{"formula": "Ag2PtF6", "sg": "P-3m1", "xc": "SCAN", "cell volume (Z = 1) [Å³]": 113.4, "volume per atom [Å³]": 12.60}